r²SCAN predicts that Mg5Rh2Au (#55) has a Rh 4d partial density of states at the Fermi level per eV per Rh atom of 0.71 and an Au 5d partial density of states at the Fermi level per eV per Au atom of 0.055.

r²SCAN predicts that Sc5Ni2Pd (#140) has a Sc 3d partial density of states at the Fermi level per eV per Sc atom of 1.00, a Ni 3d partial density of states at the Fermi level per eV per Ni atom of 0.23 and a Pd 4d partial density of states at the Fermi level per eV per Pd atom of 0.14.

r²SCAN gives Ca3Ga4Ge6 (C2/m) a Ca 3d partial density of states at the Fermi level per eV per Ca atom of 0.064, a Ga 4s partial density of states at the Fermi level per eV per Ga atom of 0.020, a Ga 4p partial density of states at the Fermi level per eV per Ga atom of 0.036, a Ge 4s partial density of states at the Fermi level per eV per Ge atom of 0.020 and a Ge 4p partial density of states at the Fermi level per eV per Ge atom of 0.072.

r²SCAN gives LaPd2ZnAl (I-4m2) a La 5d partial density of states at the Fermi level per eV per La atom of 0.75, a La 4f partial density of states at the Fermi level per eV per La atom of 0.11, a Pd 4d partial density of states at the Fermi level per eV per Pd atom of 0.18, a Zn 3d partial density of states at the Fermi level per eV per Zn atom of 0.008 and an Al 3p partial density of states at the Fermi level per eV per Al atom of 0.62.

r²SCAN gives BaCa2Ga2Al2 (#166) a Ba 5d partial density of states at the Fermi level per eV per Ba atom of 0.85, a Ca 3d partial density of states at the Fermi level per eV per Ca atom of 0.42, a Ga 4s partial density of states at the Fermi level per eV per Ga atom of 0.022, a Ga 4p partial density of states at the Fermi level per eV per Ga atom of 0.17 and an Al 3p partial density of states at the Fermi level per eV per Al atom of 0.46.

r²SCAN gives Ti2Si (#194) a Ti 3d partial density of states at the Fermi level per eV per Ti atom of 0.15 and a Si 3p partial density of states at the Fermi level per eV per Si atom of 0.011.

r²SCAN predicts that YScZn4 (#216) has an Y 4d partial density of states at the Fermi level per eV per Y atom of 1.01, a Sc 3d partial density of states at the Fermi level per eV per Sc atom of 1.48 and a Zn 3d partial density of states at the Fermi level per eV per Zn atom of 0.013.

r²SCAN gives SrRu2C2 (#70) a Sr 4d partial density of states at the Fermi level per eV per Sr atom of 0.12, a Ru 4d partial density of states at the Fermi level per eV per Ru atom of 0.25 and a C 2p partial density of states at the Fermi level per eV per C atom of 0.090.

r²SCAN predicts that Sr3Au3Ga (C2/m) has a Sr 4d partial density of states at the Fermi level per eV per Sr atom of 0.62, an Au 5d partial density of states at the Fermi level per eV per Au atom of 0.067, a Ga 4s partial density of states at the Fermi level per eV per Ga atom of 0.058 and a Ga 4p partial density of states at the Fermi level per eV per Ga atom of 1.04.

r²SCAN predicts that La12MgNi6 (#204) has a La 5d partial density of states at the Fermi level per eV per La atom of 1.05, a La 4f partial density of states at the Fermi level per eV per La atom of 0.097 and a Ni 3d partial density of states at the Fermi level per eV per Ni atom of 0.26.

r²SCAN predicts that YZrIn2 (#47) has an Y 4d partial density of states at the Fermi level per eV per Y atom of 0.60, a Zr 4d partial density of states at the Fermi level per eV per Zr atom of 0.97, an In 5s partial density of states at the Fermi level per eV per In atom of 0.034 and an In 5p partial density of states at the Fermi level per eV per In atom of 0.20.

r²SCAN gives LiEu4Ti3O12 (P-1) a Eu 5d partial density of states at the Fermi level per eV per Eu atom of 0.021, a Eu 4f partial density of states at the Fermi level per eV per Eu atom of 3.16, a Ti 3d partial density of states at the Fermi level per eV per Ti atom of 0.034 and an O 2p partial density of states at the Fermi level per eV per O atom of 0.072.

r²SCAN predicts that Ti3NbPd (C2/m) has a Ti 3d partial density of states at the Fermi level per eV per Ti atom of 1.28, a Nb 4d partial density of states at the Fermi level per eV per Nb atom of 0.83 and a Pd 4d partial density of states at the Fermi level per eV per Pd atom of 0.20.

r²SCAN gives Cu2AlSeS2 (#9) a Cu 3d partial density of states at the Fermi level per eV per Cu atom of 0.73, an Al 3p partial density of states at the Fermi level per eV per Al atom of 0.046, a Se 4p partial density of states at the Fermi level per eV per Se atom of 0.35 and a S 3p partial density of states at the Fermi level per eV per S atom of 0.65.

r²SCAN gives Zr5Al (Cm) a Zr 4d partial density of states at the Fermi level per eV per Zr atom of 0.83 and an Al 3p partial density of states at the Fermi level per eV per Al atom of 0.26.

r²SCAN predicts that ScMnNi (#74) has a Sc 3d partial density of states at the Fermi level per eV per Sc atom of 0.58, a Mn 3d partial density of states at the Fermi level per eV per Mn atom of 0.44 and a Ni 3d partial density of states at the Fermi level per eV per Ni atom of 0.26.